Q: What does r2SCAN with the coupling to phonons give for Nd3Rh3Si (space group C2/m)?
A: The γ (r2SCAN) is 11.35 mJ/(mol K²).

Task: estimate the r2SCAN with the coupling to phonons result for V4Be2C5 (space group P-3m1, no. 164).
Answer: γ (r2SCAN) 10.25 mJ/(mol K²)

Task: estimate the r2SCAN with the coupling to phonons result for Ti4GaN2 (space group Cmcm, no. 63).
Answer: γ (r2SCAN) 9.75 mJ/(mol K²)

Task: estimate the r2SCAN with the coupling to phonons result for ScTi6B4N5 (space group R3m, no. 160).
Answer: γ (r2SCAN) 16.54 mJ/(mol K²)